Simulation summary

With r2SCAN + SOC, we obtain for electron transport in LaYS2F2 (space group No. 99) a highest power factor normalised by the relaxation time at 300 K of 3.3 ×10¹⁰ W/(m K² s), a highest power factor normalised by the relaxation time at 600 K of 9.2 ×10¹⁰ W/(m K² s) and a highest power factor normalised by the relaxation time at 900 K of 16 ×10¹⁰ W/(m K² s).
Calculations on electron transport in YRhTe (space group No. 216) with r2SCAN + SOC (remark: The undoped crystal's own electrons and holes change the coefficient by 10 μV/K or more up to 10¹⁸ per cm³ at 600 K and up to 10¹⁹ at 900 K, and the second set's often at heavier doping and lower temperature too. Those values hang on the gap, and on giving electrons and holes the same relaxation time. r2SCAN usually makes a gap too narrow. HSE06 gives these bands a gap of 0.79 eV) yield a (S²σ/τ)_max at T = 300 K subject to abs(S) ≥ 100 μV/K of 18 ×10¹⁰ W/(m K² s).
Calculations on electron transport in russellite bismuth tungstate with HSE06 + SOC yield a highest power factor normalised by the relaxation time at 300 K of 6.0 ×10¹⁰ W/(m K² s), a highest power factor normalised by the relaxation time at 600 K of 14 ×10¹⁰ W/(m K² s) and a highest power factor normalised by the relaxation time at 900 K of 22 ×10¹⁰ W/(m K² s).
Calculations on holes in Ca3In2P4 (space group Pnnm) with HSE06 + SOC yield a (S²σ/τ)_max at T = 300 K subject to abs(S) ≥ 100 μV/K of 2.8 ×10¹⁰ W/(m K² s) and a (S²σ/τ)_max at T = 600 K subject to abs(S) ≥ 100 μV/K of 12 ×10¹⁰ W/(m K² s).
With HSE06 + SOC, we obtain for electron transport in rubidium hydroxide (space group No. 36) a highest power factor normalised by the relaxation time at 300 K of 2.7 ×10¹⁰ W/(m K² s), a highest power factor normalised by the relaxation time at 600 K of 7.4 ×10¹⁰ W/(m K² s) and a highest power factor normalised by the relaxation time at 900 K of 13 ×10¹⁰ W/(m K² s).
With r2SCAN + SOC, we obtain for holes in Hg4SeS3 (space group Pmn21) (remark: The undoped crystal's own electrons and holes change the coefficient by 10 μV/K or more up to 10¹⁹ per cm³ at 300 K, up to 10²⁰ at 600 K and up to 10²⁰ at 900 K, and the second set's often at heavier doping and lower temperature too. Those values, of which some even have their sign reversed, hang on the overlap, and on giving electrons and holes the same relaxation time. r2SCAN can close a real gap) a highest power factor normalised by the relaxation time at 300 K of 7.4 ×10¹⁰ W/(m K² s), a highest power factor normalised by the relaxation time at 600 K of 23 ×10¹⁰ W/(m K² s) and a highest power factor normalised by the relaxation time at 900 K of 38 ×10¹⁰ W/(m K² s).
With r2SCAN + SOC, we obtain for electrons in stannite Cu2CdSnS4 (space group I-42m) (remark: The undoped crystal's own electrons and holes change the coefficient by 10 μV/K or more up to 10¹⁸ per cm³ at 600 K and up to 10¹⁹ at 900 K, and the second set's often at heavier doping and lower temperature too. Those values hang on the gap, and on giving electrons and holes the same relaxation time. r2SCAN usually makes a gap too narrow. HSE06 gives these bands a gap of 1.07 eV) a highest power factor normalised by the relaxation time at 300 K of 1.0 ×10¹⁰ W/(m K² s), a highest power factor normalised by the relaxation time at 600 K of 3.2 ×10¹⁰ W/(m K² s) and a highest power factor normalised by the relaxation time at 900 K of 8.5 ×10¹⁰ W/(m K² s).
With r2SCAN + SOC, we obtain for hole transport in InAlSe2 (space group No. 15) (remark: The undoped crystal's own electrons and holes change the coefficient by 10 μV/K or more up to 10¹⁸ per cm³ at 600 K and up to 10¹⁹ at 900 K, and the second set's often at heavier doping and lower temperature too. Those values, of which some even have their sign reversed, hang on the gap, and on giving electrons and holes the same relaxation time. r2SCAN usually makes a gap too narrow. HSE06 gives these bands a gap of 0.56 eV) a highest power factor normalised by the relaxation time at 300 K of 5.9 ×10¹⁰ W/(m K² s), a highest power factor normalised by the relaxation time at 600 K of 17 ×10¹⁰ W/(m K² s) and a highest power factor normalised by the relaxation time at 900 K of 32 ×10¹⁰ W/(m K² s).
With HSE06 + SOC, we obtain for hole transport in alpha-BaAl2Ge2 a highest power factor normalised by the relaxation time at 300 K of 5.5 ×10¹⁰ W/(m K² s), a highest power factor normalised by the relaxation time at 600 K of 14 ×10¹⁰ W/(m K² s) and a highest power factor normalised by the relaxation time at 900 K of 22 ×10¹⁰ W/(m K² s).
Calculations on electron transport in CaZn2As2 (space group No. 164) with r2SCAN + SOC (remark: The undoped crystal's own electrons and holes change the coefficient by 10 μV/K or more up to 10¹⁸ per cm³ at 900 K, and the second set's often at heavier doping and lower temperature too. Those values hang on the gap, and on giving electrons and holes the same relaxation time. r2SCAN usually makes a gap too narrow. HSE06 gives these bands a gap of 1.18 eV) yield a (S²σ/τ)_max at T = 300 K subject to abs(S) ≥ 100 μV/K of 14 ×10¹⁰ W/(m K² s).
With HSE06 + SOC, we obtain for hole transport in SrLaScO4 (space group No. 36) a highest power factor normalised by the relaxation time at 300 K of 12 ×10¹⁰ W/(m K² s), a highest power factor normalised by the relaxation time at 600 K of 21 ×10¹⁰ W/(m K² s) and a highest power factor normalised by the relaxation time at 900 K of 24 ×10¹⁰ W/(m K² s).
Calculations on hole transport in SnGeSi2 (space group No. 122) with r2SCAN + SOC (remark: The undoped crystal's own electrons and holes change the coefficient by 10 μV/K or more up to 10¹⁹ per cm³ at 900 K, and the second set's often at heavier doping and lower temperature too. Those values hang on the gap, and on giving electrons and holes the same relaxation time. r2SCAN usually makes a gap too narrow. HSE06 gives these bands a gap of 0.97 eV) yield a (S²σ/τ)_max at T = 300 K subject to abs(S) ≥ 100 μV/K of 7.0 ×10¹⁰ W/(m K² s) and a (S²σ/τ)_max at T = 600 K subject to abs(S) ≥ 100 μV/K of 28 ×10¹⁰ W/(m K² s).
With HSE06 + SOC, we obtain for holes in scheelite-type YVO4 (space group I41/a) a highest power factor normalised by the relaxation time at 300 K of 21 ×10¹⁰ W/(m K² s), a highest power factor normalised by the relaxation time at 600 K of 38 ×10¹⁰ W/(m K² s) and a highest power factor normalised by the relaxation time at 900 K of 43 ×10¹⁰ W/(m K² s).
Calculations on electron transport in Ruddlesden-Popper SrSm2Al2O7 with r2SCAN + SOC yield a highest power factor normalised by the relaxation time at 300 K of 3.1 ×10¹⁰ W/(m K² s), a highest power factor normalised by the relaxation time at 600 K of 8.0 ×10¹⁰ W/(m K² s) and a highest power factor normalised by the relaxation time at 900 K of 13 ×10¹⁰ W/(m K² s).
With r2SCAN + SOC, we obtain for hole transport in sodium aluminium diphosphate (space group No. 14) a highest power factor normalised by the relaxation time at 300 K of 8.1 ×10¹⁰ W/(m K² s).
With HSE06 + SOC, we obtain for electrons in K2SrBe2F8 (space group R-3m) a highest power factor normalised by the relaxation time at 300 K of 3.1 ×10¹⁰ W/(m K² s), a highest power factor normalised by the relaxation time at 600 K of 8.8 ×10¹⁰ W/(m K² s) and a highest power factor normalised by the relaxation time at 900 K of 16 ×10¹⁰ W/(m K² s).
Calculations on electron transport in Cs3ReO5 (space group No. 63) with r2SCAN + SOC yield a highest power factor normalised by the relaxation time at 300 K of 6.0 ×10¹⁰ W/(m K² s), a highest power factor normalised by the relaxation time at 600 K of 6.7 ×10¹⁰ W/(m K² s) and a highest power factor normalised by the relaxation time at 900 K of 5.9 ×10¹⁰ W/(m K² s).
With HSE06 + SOC, we obtain for electron transport in InGeTe3 (space group No. 162) a highest power factor normalised by the relaxation time at 300 K of 10 ×10¹⁰ W/(m K² s), a highest power factor normalised by the relaxation time at 600 K of 30 ×10¹⁰ W/(m K² s) and a highest power factor normalised by the relaxation time at 900 K of 50 ×10¹⁰ W/(m K² s).
Calculations on electron transport in lanthanum fluoride (space group No. 59) with HSE06 + SOC yield a highest power factor normalised by the relaxation time at 300 K of 9.3 ×10¹⁰ W/(m K² s), a highest power factor normalised by the relaxation time at 600 K of 25 ×10¹⁰ W/(m K² s) and a highest power factor normalised by the relaxation time at 900 K of 32 ×10¹⁰ W/(m K² s).
Calculations on hole transport in KSrAsO4·8H2O (space group No. 109) with r2SCAN + SOC (remark: The holes are so heavy that they may hop rather than move in bands, which the calculation assumes) yield a highest power factor normalised by the relaxation time at 300 K of 2.8 ×10¹⁰ W/(m K² s), a highest power factor normalised by the relaxation time at 600 K of 2.4 ×10¹⁰ W/(m K² s) and a highest power factor normalised by the relaxation time at 900 K of 1.8 ×10¹⁰ W/(m K² s).
Calculations on hole transport in La(SeO3)F (space group No. 11) with HSE06 + SOC yield a highest power factor normalised by the relaxation time at 300 K of 10 ×10¹⁰ W/(m K² s), a highest power factor normalised by the relaxation time at 600 K of 23 ×10¹⁰ W/(m K² s) and a highest power factor normalised by the relaxation time at 900 K of 32 ×10¹⁰ W/(m K² s).
Calculations on electron transport in AgAu3S2 (space group No. 166) with r2SCAN + SOC yield a highest power factor normalised by the relaxation time at 300 K of 15 ×10¹⁰ W/(m K² s), a highest power factor normalised by the relaxation time at 600 K of 47 ×10¹⁰ W/(m K² s) and a highest power factor normalised by the relaxation time at 900 K of 82 ×10¹⁰ W/(m K² s).
With HSE06 + SOC, we obtain for hole transport in alpha-LiNbWO6 a highest power factor normalised by the relaxation time at 300 K of 5.8 ×10¹⁰ W/(m K² s), a highest power factor normalised by the relaxation time at 600 K of 12 ×10¹⁰ W/(m K² s) and a highest power factor normalised by the relaxation time at 900 K of 18 ×10¹⁰ W/(m K² s).
Calculations on hole transport in Sr6Te3SeS2 (space group No. 12) with r2SCAN + SOC yield a (S²σ/τ)_max at T = 300 K subject to abs(S) ≥ 100 μV/K of 2.8 ×10¹⁰ W/(m K² s) and a (S²σ/τ)_max at T = 600 K subject to abs(S) ≥ 100 μV/K of 9.3 ×10¹⁰ W/(m K² s).